Within DFT-PBEsol, Ti$_3$Si [#86] is found to have a bulk elastic modulus of 138 GPa. Within DFT-r2SCAN, a random alloy of YPd0.762Ni0.238Al [P-62m] is found to have a formation enthalpy of -0.83 eV/atom. PdMgBa [#129] was studied in DFT-r2SCAN, where its formation enthalpy equals -0.49 eV/atom. MgHfPtZn [F-43m] was studied in optPBE-vdW, where its DOS within ~0.2 eV of E$_F$ equals 0.482 states/eV per atom and its ⟨v$_F$⟩ equals 4.435 10⁵ m/s. HSO3F [P212121] was studied in r2SCAN+rVV10 and r2SCAN (remark: signs depend on the cell's orientation), where its piezoelectric tensor component e$_{14}$ equals 0.01 C/m², its piezoelectric tensor component e$_{25}$ equals -0.01 C/m² and its piezoelectric tensor component e$_{36}$ equals 0.00 C/m². Within r2SCAN+U, ReCoO4 [Cmmm, No. 65] is found to have a Pugh's ductility index (B/G) of 2.12, a longitudinal sound velocity v$_L$ of 6.09 km s⁻¹, a sound velocity v$_T$ (shear mode) of 3.28 km s⁻¹, a Debye-averaged speed of sound of 3.66 km s⁻¹, a Debye temperature θ$_D$ of 493 K and a minimum lattice thermal conductivity κ$_{min}$ of 1.4 W m-1 K-1. Ba4Cr2TaS9 [P321] was studied in DFT-r2SCAN, where its modulus of rigidity equals 30.4 GPa, its tensile modulus equals 76.8 GPa, its lateral contraction ratio ν equals 0.26, its ρ equals 4.82 g/cm³, its B equals 52.9 GPa and its elastic anisotropy (universal index) equals 0.19. NbBrCl3 [C2/m] was studied in r2SCAN+rVV10, where its conduction-band effective mass equals 2.70 m0.